Simulation summary

[LAK] intermetallic NbW2 (space group #67): conventional cell volume (Z = 4) = 204.5 Å³
[r2SCAN+U] TlNpCl6 (space group P-31c): cell volume V (Z = 2) = 526.1 Å³